DFT results

Mn2WV2 in R-3m | GGA-PBEsol | unit-cell volume (hexagonal axes, Z = 3): 185.4 Å³
SnNiScLi in F-43m | r²SCAN+rVV10 | unit-cell volume: 246.2 Å³ | number of formula units Z: 4 | volume per atom: 15.39 Å³